First-principles data

1. Fr2GeSe4 (space group C2/m): r2SCAN+rVV10 energy above hull 0.0 meV/atom, density 5.35 g/cm³, formation energy with spin-orbit coupling -0.904 eV/atom
2. CoNi₂ (space group Cmcm, No. 63): r2SCAN + SOC spin magnetisation 1.24 T
3. Ag₂SeSnTe₂ (space group Cmc2₁, No. 36), vacant Ag site, optimal growth conditions for forming the defect: r2SCAN+rVV10 with HSE06 band edges formation energy with Fermi level in mid gap 0.30 eV
4. BGaN₂ (space group P-6m2, No. 187): r2SCAN+D3(BJ) (remark: doubtful) hole mass (harmonic mean over directions) 0.508 m_e
5. Mn₂Se₆Tl₃Zr (space group C2/m, No. 12): r2SCAN+rVV10 field gradient Vzz (Mn) -0.14 ×10²¹ V/m², field gradient's asymmetry (Mn) 0.91, quadrupole coupling size (Mn) 1.14 MHz, highest NQR line (Mn) 0.306 MHz, field gradient Vzz (Zr) 0.90 ×10²¹ V/m², field gradient's asymmetry (Zr) 0.49
6. AuGeP₂ (space group I-42d, No. 122): HSE06 calculated band gap 0.00 eV
7. AlPS₄ (space group P222, No. 16): r2SCAN+rVV10 electron density of states mass 3.6 m_e, effective density of conduction states at 300 K 1.7e+20 per cm³, distance to the next conduction band 0.05 eV, hole mass 1.9 m_e, hole density of states mass 1.9 m_e, effective density of valence states at 300 K 6.4e+19 per cm³
8. Li2InAlSeS3 (space group P1), +1.6% biaxial strain in the (001) plane, other dimensions held: PBEsol (remark: without LO-TO splitting) top optical phonon 418 cm⁻¹
9. Cl₆ErMgRb (space group P-31c, No. 163): r2SCAN+rVV10 hole mass (in the ab plane) 5.0 m_e, hole mass (along c) 19 m_e
10. Sr2ZnO3 (space group C2/c): DD-r2SCANH with spin-orbit coupling calculated band gap 5.43 eV
11. Cu2AuSn4 (space group R-3m), at 2.5 GPa: MS-PBEl density of states within about 0.2 eV of the Fermi level 0.376 states/eV per atom
12. Cr₃Se₅Tl (space group C2/m, No. 12): r2SCAN mean field temperature 303 K, Curie Weiss temperature 187 K, magnon bandwidth 82 meV, spin wave stiffness 65 meV Å², exchange stiffness 0.39 pJ/m [measured: Cr3Se5Tl (phase not stated): Curie-Weiss temperature -156 K (powder, magnetic susceptibility)]